We ran DFT (r2SCAN) on Sc$_{4}$AuPSe$_{2}$ (space group P2/m) and found that its optical reflectivity R at 450 nm is 30 %, its optical reflectivity R at 550 nm is 33 %, its optical reflectivity R at 633 nm is 36 % and its optical reflectivity R at 650 nm is 36 %.
When electrons in Ag2SeO3 (space group P21/c) is calculated with HSE06 with spin–orbit coupling, the Seebeck coefficient α for a doping density of 1e+18/cm³ at 900 K is -628 uV/K, the Seebeck coefficient α for a doping density of 1e+19/cm³ at 900 K is -430 uV/K, the Seebeck coefficient α for a doping density of 1e+20/cm³ at 900 K is -237 uV/K and the Seebeck coefficient α for a doping density of 1e+21/cm³ at 900 K is -75 uV/K.
When MgAlO(PO4) (space group P21/c) is calculated with DFT (r2SCAN), the stiffness coefficient c$_{11}$ is 179 GPa, the stiffness coefficient c$_{12}$ is 54.2 GPa, the stiffness coefficient c$_{13}$ is 67.3 GPa, the stiffness coefficient c$_{22}$ is 164 GPa, the stiffness coefficient c$_{23}$ is 47.0 GPa and the stiffness coefficient c$_{33}$ is 140 GPa.
When CsFeCr2O8 (space group P-3) is calculated with r²SCAN+U, the Cr-site V$_{zz}$ is 0.044 ×10²¹ V/m², the EFG asymmetry (Cr) is 0.27, the absolute value of the nuclear quadrupole coupling constant of chromium is 0.161 MHz and the highest Cr NQR frequency is 0.082 MHz.